Calculated properties

* Mn$_{3}$FeS$_{4}$ (P$\bar{4}$3m): DFT-r2SCAN V$_{zz}$ at the Mn nucleus -2.92 ×10²¹ V/m², Mn-site field-gradient asymmetry parameter 0.00, unsigned quadrupole coupling constant (QCC) of Mn 23.3 MHz, position of the highest-frequency peak in the manganese NQR spectrum 6.99 MHz, V$_{zz}$ at the Fe nucleus -12.2 ×10²¹ V/m², Fe-site field-gradient asymmetry parameter 0.00
* KLi$_{3}$Cu$_{4}$F$_{12}$ (C2/m): r²SCAN+U V$_{zz}$ at the K nucleus 0.95 ×10²¹ V/m², K-site field-gradient asymmetry parameter 0.34, unsigned quadrupole coupling constant (QCC) of K 1.39 MHz, position of the highest-frequency peak in the potassium NQR spectrum 0.706 MHz
* Hf$_{2}$Zr$_{8}$Ti (C2/m): DFT-r2SCAN V$_{zz}$ at the Hf nucleus 6.61 ×10²¹ V/m², Hf-site field-gradient asymmetry parameter 0.86, unsigned quadrupole coupling constant (QCC) of Hf 539 MHz, position of the highest-frequency peak in the hafnium NQR spectrum 106 MHz, V$_{zz}$ at the Ti nucleus 2.51 ×10²¹ V/m², Ti-site field-gradient asymmetry parameter 0.16
* dysprosium arsenate (I4$_{1}$/amd): DFT-r2SCAN V$_{zz}$ at the As nucleus -3.68 ×10²¹ V/m², As-site field-gradient asymmetry parameter 0.00, unsigned quadrupole coupling constant (QCC) of As 27.7 MHz, position of the highest-frequency peak in the arsenic NQR spectrum 13.8 MHz, V$_{zz}$ at the O nucleus 12.7 ×10²¹ V/m², O-site field-gradient asymmetry parameter 0.09
* Zr$_{2}$CuZn$_{16}$ (R3m): DFT-r2SCAN V$_{zz}$ at the Cu nucleus -1.62 ×10²¹ V/m², Cu-site field-gradient asymmetry parameter 0.00, unsigned quadrupole coupling constant (QCC) of Cu 8.60 MHz, position of the highest-frequency peak in the copper NQR spectrum 4.30 MHz
* Ca2Ni3GaGe4 (P-4m2): DFT-r2SCAN V$_{zz}$ at the Ca nucleus 1.38 ×10²¹ V/m², Ca-site field-gradient asymmetry parameter 0.47, unsigned quadrupole coupling constant (QCC) of Ca 1.36 MHz, position of the highest-frequency peak in the calcium NQR spectrum 0.285 MHz, V$_{zz}$ at the Ga nucleus -2.55 ×10²¹ V/m², Ga-site field-gradient asymmetry parameter 0.00
* InAlTe2 (I4/mcm): r²SCAN+rVV10 V$_{zz}$ at the In nucleus -0.67 ×10²¹ V/m², In-site field-gradient asymmetry parameter 0.00, unsigned quadrupole coupling constant (QCC) of In 12.5 MHz, position of the highest-frequency peak in the indium NQR spectrum 2.08 MHz, V$_{zz}$ at the Al nucleus -0.169 ×10²¹ V/m², Al-site field-gradient asymmetry parameter 0.00
* Ag$_{2}$Se$_{2}$O$_{7}$ (P2$_{1}$/c): DFT-r2SCAN V$_{zz}$ at the Ag nucleus 3.61 ×10²¹ V/m², Ag-site field-gradient asymmetry parameter 0.19, V$_{zz}$ at the Se nucleus 16.4 ×10²¹ V/m², Se-site field-gradient asymmetry parameter 0.04
* MgZn2-type EuMg$_{2}$: DFT-r2SCAN V$_{zz}$ at the Eu nucleus 2.34 ×10²¹ V/m², Eu-site field-gradient asymmetry parameter 0.45, unsigned quadrupole coupling constant (QCC) of Eu 51.2 MHz, position of the highest-frequency peak in the europium NQR spectrum 14.8 MHz
* C14H13AuClN3 (P-1): r²SCAN+rVV10 V$_{zz}$ at the Cl nucleus 15.2 ×10²¹ V/m², Cl-site field-gradient asymmetry parameter 0.04, unsigned quadrupole coupling constant (QCC) of Cl 30.1 MHz, position of the highest-frequency peak in the chlorine NQR spectrum 15.0 MHz
* Ca$_{3}$Pd$_{4}$Ga$_{2}$ (C2/m): DFT-r2SCAN V$_{zz}$ at the Ga nucleus 9.25 ×10²¹ V/m², Ga-site field-gradient asymmetry parameter 0.21, unsigned quadrupole coupling constant (QCC) of Ga 38.2 MHz, position of the highest-frequency peak in the gallium NQR spectrum 19.3 MHz
* KTl$_{2}$RhBr$_{6}$ (P2$_{1}$/c): r²SCAN+rVV10 V$_{zz}$ at the Rh nucleus 0.80 ×10²¹ V/m², Rh-site field-gradient asymmetry parameter 0.81
* CaY$_{2}$ScBi$_{4}$ (P2/m): r²SCAN+rVV10 V$_{zz}$ at the Ca nucleus 0.07 ×10²¹ V/m², Ca-site field-gradient asymmetry parameter 0.11, unsigned quadrupole coupling constant (QCC) of Ca 0.074 MHz, position of the highest-frequency peak in the calcium NQR spectrum 0.016 MHz, V$_{zz}$ at the Sc nucleus -0.33 ×10²¹ V/m², Sc-site field-gradient asymmetry parameter 0.03
* Ti3V2Ga3 (P63/mcm): DFT-r2SCAN V$_{zz}$ at the Ti nucleus -2.97 ×10²¹ V/m², Ti-site field-gradient asymmetry parameter 0.36, unsigned quadrupole coupling constant (QCC) of Ti 17.7 MHz, position of the highest-frequency peak in the titanium NQR spectrum 3.75 MHz, V$_{zz}$ at the V nucleus -4.14 ×10²¹ V/m², V-site field-gradient asymmetry parameter 0.03
* Ba4AsPCl2 (P2/m): r²SCAN+rVV10 V$_{zz}$ at the As nucleus 3.49 ×10²¹ V/m², As-site field-gradient asymmetry parameter 0.08, unsigned quadrupole coupling constant (QCC) of As 26.3 MHz, position of the highest-frequency peak in the arsenic NQR spectrum 13.2 MHz, V$_{zz}$ at the P nucleus 1.41 ×10²¹ V/m², P-site field-gradient asymmetry parameter 0.09
* Cu$_{2}$Fe$_{3}$Nb(PO$_{4}$)$_{6}$ (P1): r²SCAN+U V$_{zz}$ at the Nb nucleus -6.45 ×10²¹ V/m², Nb-site field-gradient asymmetry parameter 0.42, unsigned quadrupole coupling constant (QCC) of Nb 49.9 MHz, position of the highest-frequency peak in the niobium NQR spectrum 8.19 MHz
* BaSrNiWO$_{6}$ (F$\bar{4}$3m): r²SCAN+U V$_{zz}$ at the Ba nucleus 0.00 ×10²¹ V/m², V$_{zz}$ at the Sr nucleus 0.00 ×10²¹ V/m², V$_{zz}$ at the Ni nucleus 0.006 ×10²¹ V/m², Ni-site field-gradient asymmetry parameter 0.00, unsigned quadrupole coupling constant (QCC) of Ni 0.024 MHz, position of the highest-frequency peak in the nickel NQR spectrum 0.012 MHz
* C$_{14}$H$_{8}$CuF$_{4}$N$_{4}$O$_{4}$ (P$\bar{1}$): r²SCAN+rVV10 V$_{zz}$ at the Cu nucleus 5.48 ×10²¹ V/m², Cu-site field-gradient asymmetry parameter 0.97, unsigned quadrupole coupling constant (QCC) of Cu 29.2 MHz, position of the highest-frequency peak in the copper NQR spectrum 16.7 MHz
* CuPd$_{3}$O$_{6}$ (P1): r²SCAN+U V$_{zz}$ at the Cu nucleus -12.1 ×10²¹ V/m², Cu-site field-gradient asymmetry parameter 0.29, unsigned quadrupole coupling constant (QCC) of Cu 64.2 MHz, position of the highest-frequency peak in the copper NQR spectrum 32.6 MHz
* BaCa$_{2}$MgCu (P4/mmm): DFT-r2SCAN V$_{zz}$ at the Mg nucleus -2.36 ×10²¹ V/m², Mg-site field-gradient asymmetry parameter 0.00, unsigned quadrupole coupling constant (QCC) of Mg 11.4 MHz, position of the highest-frequency peak in the magnesium NQR spectrum 3.41 MHz
* Rb$_{2}$HgO$_{2}$ (I4/mmm): DFT-r2SCAN V$_{zz}$ at the Rb nucleus 5.31 ×10²¹ V/m², Rb-site field-gradient asymmetry parameter 0.00, unsigned quadrupole coupling constant (QCC) of Rb 17.2 MHz, position of the highest-frequency peak in the rubidium NQR spectrum 8.58 MHz, V$_{zz}$ at the O nucleus 14.1 ×10²¹ V/m², O-site field-gradient asymmetry parameter 0.00
* ScIrSi$_{2}$ (Pnma): DFT-r2SCAN V$_{zz}$ at the Sc nucleus -2.28 ×10²¹ V/m², Sc-site field-gradient asymmetry parameter 0.24, unsigned quadrupole coupling constant (QCC) of Sc 12.1 MHz, position of the highest-frequency peak in the scandium NQR spectrum 2.58 MHz
* LaCo$_{2}$BP (I4mm): DFT-r2SCAN V$_{zz}$ at the P nucleus -0.27 ×10²¹ V/m², P-site field-gradient asymmetry parameter 0.00
* ScRu$_{2}$IrC (P4/mmm): DFT-r2SCAN V$_{zz}$ at the Sc nucleus 0.07 ×10²¹ V/m², Sc-site field-gradient asymmetry parameter 0.00, unsigned quadrupole coupling constant (QCC) of Sc 0.374 MHz, position of the highest-frequency peak in the scandium NQR spectrum 0.080 MHz, V$_{zz}$ at the Ru nucleus 4.14 ×10²¹ V/m²